Simulation summary

Q: What does r2SCAN+rVV10 give for the 1L-WSe2/Os(0001) interface?
A: The unrelaxed work of separation is 1.12 J/m², the spacing is 2.53 Å, the work function of the contact is 5.46 eV and the change of vacuum level on adding the sheet is -1.13 eV.

Q: What does r2SCAN+rVV10 give for the 1L-SnS/Ta(111) interface (remark: the sheet didn't stay whole)?
A: The unrelaxed work of separation is 5.35 J/m², the spacing is 1.52 Å, the work function of the contact is 3.92 eV and the change of vacuum level on adding the sheet is 0.558 eV.